| formula | space group | method | remark | result |
|---|---|---|---|---|
| body-centered cubic Ag | - | r2SCAN+D3(BJ) | - | unit cell volume (2 atoms) 34.03 Å³; volume per atom 17.02 Å³ |
| rock salt InN | - | PBEsol | - | unit cell volume 100.7 Å³; number of formula units Z 4 |
| orthorhombic BaCd2Ge2 | Fmmm, no. 69 | HSE06 | - | unit-cell volume 505.0 Å³; number of atoms in the cell 20 |
| orthorhombic Ba3Cu2O5 | Immm, no. 71 | r2SCAN+U | - | unit cell volume (Z = 2) 325.6 Å³; volume per atom 16.28 Å³ |
| tetragonal KCuTe2 | P4/nmm, no. 129 | LDA | - | unit cell volume (Z = 2) 215.3 Å³; volume per atom 26.91 Å³ |
| Sr3Al2As3P | C2 | PBEsol | - | unit cell volume (Z = 4) 926.9 Å³; volume per atom 25.75 Å³ |
| GaBAs2 | R3m | CHGNet 0.3.0 (machine-learned potential) | doubtful: it relaxed to a cell whose proportions differ from the given one's by over 8% | volume of the conventional unit cell (hexagonal axes) 218.1 Å³; number of atoms in the cell 12 |
| rhombohedral SrIn2SnO6 | R-3, no. 148 | LDA | - | unit cell volume (hexagonal axes, Z = 3) 448.5 Å³ |
| Fe3GeTe2 | P63/mmc | r2SCAN+rVV10 | - | unit cell volume (12 atoms) 233.8 Å³; volume per atom 19.48 Å³ |
| hexagonal Bi | P6_3/mmc, no. 194 | PBE+D3(BJ) | - | volume of the unit cell (2 atoms) 60.41 Å³; volume per atom 30.21 Å³ |
| monoclinic SnClI | C2/m, no. 12 | r2SCAN+rVV10 | - | unit-cell volume (12 atoms) 419.6 Å³ |
| cubic Hf3SnO8 | Pm-3m, no. 221 | r2SCAN | - | unit cell volume 128.6 Å³; number of atoms in the cell 12; volume per atom 10.72 Å³ |
| orthorhombic CsMgAuS2 | Cmme, no. 67 | r2SCAN | - | volume of the conventional unit cell (Z = 4) 548.2 Å³ |
| Tl2CeSe2Cl2 | I4/mmm | r2SCAN+rVV10 | - | cell volume V 480.9 Å³; number of atoms in the cell 14 |
| Bi2RuCoO6 | C2/m | MACE-MPA-0 (machine-learned potential) | - | unit-cell volume (20 atoms) 260.1 Å³ |
| La3Sb2Te | P-3m1 | PBEsol | - | cell volume (Z = 1) 199.9 Å³ |
| ZrTi2Nb2N5 | R3m | PBE | - | unit-cell volume (hexagonal axes) 317.3 Å³; number of atoms in the cell 30 |
| Li3Br3(ClO2)2 | P2 | r2SCAN+rVV10 | - | cell volume V (12 atoms) 257.8 Å³ |
| triclinic Li2HgCl3I | P1, no. 1 | PBEsol | - | volume of the conventional unit cell (7 atoms) 191.1 Å³ |
| TiZrB2 | Amm2 | OFR2 | - | unit cell volume 96.32 Å³; number of formula units Z 2 |
| Tl2PbSn | P4mm | r2SCAN+rVV10 | - | conventional cell volume (Z = 1) 116.7 Å³ |
| SmScS3 | Pnma | HSE06+D3 | - | volume of the conventional unit cell (Z = 4) 399.6 Å³ |
| monoclinic KCO2F | Cm, no. 8 | PBE0 | - | cell volume (Z = 2) 162.5 Å³; volume per atom 16.25 Å³ |
| triclinic Ba4Y3F17 | P1, no. 1 | r2SCAN | - | volume of the unit cell (48 atoms) 717.6 Å³ |